DFT results

With PBE+D3(BJ), we obtain for CdSnO2 in P4/nmm a unit cell volume (8 atoms) of 129.6 Å³.
With WC, we obtain for GeSc2Se2Te2 in Imm2 a unit cell volume (14 atoms) of 361.1 Å³ and a volume per atom of 25.80 Å³.
Calculations on Ga5AlB2N8 in P3m1 with DFT (r2SCAN) yield a unit cell volume (16 atoms) of 159.5 Å³.
Calculations on dipotassium disulfide in P-62m with r2SCAN+rVV10 yield a unit cell volume (12 atoms) of 357.4 Å³.
Calculations on silicon(IV) sulfide in P42/nmc with r2SCAN+rVV10 yield a unit cell volume (6 atoms) of 125.2 Å³.
Calculations on Ba2OsP2 in I4/mmm with DFT (PBEsol) yield a unit cell volume (10 atoms) of 291.7 Å³.
With DFT (PBEsol), we obtain for manganous sulfide in I-4m2 a unit cell volume of 76.95 Å³, a number of atoms in the cell of 4 and a volume per atom of 19.24 Å³.
Calculations on Mg3PbH2 in Cmcm with SevenNet-l3i5 (machine-learned potential) (remark: doubtful: it relaxed to a cell whose proportions differ from the given one's by over 8%) yield a unit cell volume (Z = 4) of 400.0 Å³ and a volume per atom of 16.67 Å³.